DFT results

With r2SCAN+rVV10 and r2SCAN, we obtain for dicopper sulfate (Fddd) a dimensionless Fröhlich coupling strength for electrons of 2.68, a binding energy of the electron polaron of 102 meV, a polaronic electron mass of 1.4 m0 and an effective LO phonon energy ħω_LO of 38 meV. Calculations on diindium trioxide (Pnma) with r2SCAN meta-GGA yield an a-axis hole effective mass of 1.5 m0, a hole eff. mass (b direction) of 3.9 m0 and a hole effective mass along the c axis of 5.0 m0.